Simulation summary

At the LDA level, O8Ru3W (No. 47) shows a cell volume (12 atoms) of 124.5 Å³ and a volume per atom of 10.37 Å³. According to GFN1-xTB (tight binding), W (No. 229) has a cell volume (2 atoms) of 34.16 Å³ and a volume per atom of 17.08 Å³. At the SevenNet-0 (machine-learned potential) level, LaLiO6Ti2 (No. 38) shows a cell volume (20 atoms) of 240.5 Å³. According to rVV10, C7H8Te (No. 4) has a cell volume (Z = 2) of 356.9 Å³. According to PET-MAD-S 1.6 (machine-learned potential), rock-salt HfN (No. 225) has a cell volume of 92.95 Å³ and a number of formula units Z of 4. At the r2SCAN level, AuGeLaZn2 (No. 42) shows a cell volume (Z = 4) of 403.5 Å³ and a volume per atom of 20.17 Å³. According to r2SCAN, H6K2Pt (No. 225) has a cell volume (36 atoms) of 534.2 Å³ and a volume per atom of 14.84 Å³. At the r2SCAN level, B2Ru3Th (No. 191) shows a cell volume (Z = 1) of 81.00 Å³. At the PBEsol level, Ba2NbO4 (No. 139) shows a cell volume (Z = 2) of 219.7 Å³ and a volume per atom of 15.69 Å³. At the r2SCAN level, SrCaHfZrO6 (F-43m) shows a cell volume of 555.5 Å³ and a number of formula units Z of 4. According to PBEsol, Br2IPbRb (No. 36) has a cell volume of 755.4 Å³, a number of formula units Z of 4 and a volume per atom of 37.77 Å³. According to r2SCAN+U, olivine Co2O4Si has a cell volume (Z = 4) of 296.2 Å³. At the r2SCAN level, Si5CGe4 (R3m) shows a cell volume (hexagonal axes) of 574.4 Å³, a number of atoms in the cell of 30 and a volume per atom of 19.15 Å³. According to RPBE, InGaAs2 (P3m1) has a cell volume (12 atoms) of 330.4 Å³ and a volume per atom of 27.53 Å³. According to PBEsol, β-CuGaO2 has a cell volume (Z = 4) of 186.6 Å³. At the HSEsol level, Ag2O (No. 63) shows a cell volume of 185.5 Å³, a number of atoms in the cell of 12 and a volume per atom of 15.46 Å³. At the SevenNet-0 (machine-learned potential) level, alpha-quartz O2Si shows a cell volume of 120.4 Å³ and a number of atoms in the cell of 9. According to PBEsol, Br2Cl4Cs2Ti (No. 44) has a cell volume (Z = 2) of 554.7 Å³. At the r2SCAN level, Au3Zn (No. 139) shows a cell volume of 133.4 Å³ and a number of atoms in the cell of 8. According to PBEsol, GeIrP (No. 31) has a cell volume of 94.16 Å³, a number of atoms in the cell of 6 and a volume per atom of 15.69 Å³. According to PBEsol, TiNbC2 (P4/mmm) has a cell volume (Z = 1) of 41.94 Å³. According to PBEsol, CuN3 (I41/a) has a cell volume (Z = 8) of 406.1 Å³. According to PBE, Mg6O7Zn (No. 166) has a cell volume (hexagonal axes) of 407.4 Å³, a number of atoms in the cell of 42 and a volume per atom of 9.700 Å³. According to r2SCAN+rVV10, C12H12Ho2N2O16 (P-1) has a cell volume (44 atoms) of 425.0 Å³. At the r2SCAN level, AgIn6Bi (P4/mmm) shows a cell volume (8 atoms) of 206.7 Å³. According to MACE-MPA-0 (machine-learned potential), O4WZn2 (No. 15) has a cell volume (28 atoms) of 402.2 Å³. According to N12, Ca2Al3GaSe8 (Pm) has a cell volume of 343.2 Å³ and a number of atoms in the cell of 14. At the r2SCAN level, Pb2STe3Zn2 (No. 6) shows a cell volume of 242.3 Å³, a number of atoms in the cell of 8 and a volume per atom of 30.28 Å³. At the PBEsol level, CoMo2PdSi2 (No. 166) shows a cell volume (hexagonal axes, 18 atoms) of 278.2 Å³. According to r2SCAN, AgO3Sr2 (No. 71) has a cell volume (12 atoms) of 187.9 Å³. At the PBEsol level, Al4As3In2P3 (No. 156) shows a cell volume (Z = 1) of 279.0 Å³ and a volume per atom of 23.25 Å³. According to r2SCAN, IrNb36Si23 (No. 25) has a cell volume (60 atoms) of 956.4 Å³.